Calculated properties

## C9H7NaO7 (P-1)
r2SCAN+rVV10 results
elastic constant C44: 5.3 GPa
elastic constant C55: 29.3 GPa
elastic constant C66: 7.8 GPa
elastic constant C14: 0.6 GPa
elastic constant C15: -2.7 GPa
elastic constant C16: -6.0 GPa